First-principles data

r²SCAN+rVV10 with HSE06 band edges predicts that the Se vacancy (V_Se) in AgGaP2Se6 (P-31c) (in the growth that favours it most) has a formation energy ΔE_f with the Fermi level at the center of the bandgap of 0.54 eV.

r2SCAN predicts that Li3LaBi2 (P-3m1) has an averaged Li self-IFC of 33 N/m, an averaged La self-IFC of 79 N/m and an averaged Bi self-IFC of 76 N/m.

r2SCAN gives CoCuAl5 (Cm) a ρ(300 K) of 18.6 uOhm cm.

r2SCAN predicts that MgAg2Sb (P4/mmm) has a modulus of elasticity in shear of 22.6 GPa, a Young's modulus of 61.4 GPa, a lateral contraction ratio ν of 0.36, a crystal density of 7.55 g/cm^3, a bulk modulus (K) of 73.4 GPa and a Ranganathan–Ostoja-Starzewski anisotropy index of 0.58.

r²SCAN+rVV10 predicts that K3Mg2PaSe6 (C2/m) has a per-atom electron population of the occupied K(3p) states of 6.0, a DOS-weighted average of E − E_VBM over occupied K 3p states of -13.06 eV, a per-atom electron population of the occupied Pa(6d) states of 2.7, a per-atom electron population of the occupied Pa(5f) states of 1.7, a DOS-weighted average of E − E_VBM over occupied Pa 5f states of -0.75 eV and a per-atom electron population of the occupied Se(4p) states of 5.0.

r2SCAN gives a (010)-oriented MgPd6Zn5 surface (Cmmm) (6.1 Å film) a mean distance to the closest neighbouring atom of 2.615 Å, a height difference between the highest and lowest nuclei in the film of 4.231 Å and a shortest interatomic distance of 2.583 Å.

r2SCAN gives Cu3Zn (P-6m2) a ΔE_f of -0.03 eV/atom. In the lab, Cu3Zn (phase not stated) shows a formation enthalpy of -0.0781 eV/atom (298 K).

r²SCAN+rVV10 with HSE06 band edges gives a Sn dopant on an As site (Sn_As) in orpiment (arsenious sulfide) (site 4e at 0.38 0.18 0.01) a trap level E_t − E_v (0/1+) of 0.67 eV, a trap depth E_c − E_t (0/1+) of 2.05 eV, a trap level E_t − E_v (1-/0) of 1.04 eV and a trap depth E_c − E_t (1-/0) of 1.68 eV.

r2SCAN gives Sr8Ca8Y7Ru8AsO48 (P1) a largest atom-resolved magnetic moment of 1.60 Bohr magnetons, a magnetisation μ_0M of 0.00 T and an energy of the lowest non-ferromagnetic order relative to the ferromagnetic state of -28.7 meV per magnetic atom.

r2SCAN predicts that YMg5Pt2 (Immm) has a K_0 of 71 GPa.

r²SCAN+SOC gives Cr2CoNi6 (Fmmm) a magnetic polarization J (spin only) of 0.51 T.

PET-OMat-S (machine-learned potential) gives Ba2PBr (R-3m) a lowest zone-centre optic mode frequency (negative when imaginary) of 56.75 cm-1, a mean κ_lat (T = 300 K) of 1.538 W/m·K, a phonon thermal conductivity κ_ph in the plane normal to c at room temperature of 1.921 W/m·K, a lattice thermal conductivity parallel to c (300 K) of 0.770 W/m·K and a mean κ_lat of the monoisotopic crystal at room temperature of 1.544 W/m·K.

r²SCAN+U gives CeGd2TaO7 (Cmcm) a splitting between the top valence band and the next same-spin band of 2.52 eV.

r2SCAN gives Ti4FeRh (P4/mmm) an elastic tensor component C11 of 239 GPa, an elastic tensor component C13 of 93.7 GPa, an elastic tensor component C33 of 243 GPa, an elastic tensor component C44 of 78.2 GPa and an elastic tensor component C66 of 65.8 GPa.

r²SCAN with HSE06 band edges predicts that Li on Be's site in BeGeP2 (I-42d) (in the growth that favours it most) has a formation energy ΔE_f with the Fermi level at the center of the bandgap of 0.99 eV.

r²SCAN+rVV10 gives Ga2TeSe2 (Cc) an average Bader volume of Ga of 15.8 Å3, an average Bader volume of Te of 38.4 Å3 and an average Bader volume of Se of 33.4 Å3.

PET-MAD-S 1.6 (machine-learned potential) predicts that Zn3NF3 (Pm-3m) (remark: without LO-TO splitting) has an ω_max(Γ) of 478 cm-1.

r²SCAN shifted to the HSE06 gap gives Ba2AcSbO6 (C2/m) a refractive index at 589 nm for light polarized at 23° to a of 1.96, an index of refraction at 589 nm for light polarized almost perpendicular to the ac-plane of 1.96 and a refractive index (589 nm, 14° from c) of 1.98.

PET-OMAD-S (machine-learned potential) predicts that Sn5Ge2Si3 (R3m) (remark: without LO-TO splitting) has an ω_max(Γ) of 375 cm-1.

r2SCAN predicts that K2Mg(H2P2O7)2·2H2O (P-1) has an rms vibrational amplitude of O in the a direction at 298 K of 0.134 Å, a u_rms(O) along b at 298 K of 0.143 Å and an rms thermal displacement of O atoms parallel to c at 298 K of 0.127 Å.

PBEsol gives Ta2Nb3C2N3 (P-6m2) (on the lattice of Ta2Mo3C2N3) a ρ(300 K) of 23.3 uOhm cm.

HSE06 predicts that Na14Cd2O9 (P-3) has a computed minimum direct band gap of 2.89 eV and a computed band gap with SOC of 2.89 eV.

r²SCAN+U gives Li5CrBr8 (Cmmm) an energy above hull (E_hull) of 4 meV per atom and a crystal density of 3.73 g/cm^3.

r²SCAN+rVV10 gives In–Ge–As–Se glass (10 at.% In, 8 at.% Ge, 50 at.% As and 32 at.% Se) (remark: a learned potential made the glass) a ⟨Z*⟩ of As of 0.22 e, a ⟨Z*⟩ of Ge of 2.14 e, a ⟨Z*⟩ of In of 3.11 e and a ⟨Z*⟩ of Se of -1.83 e.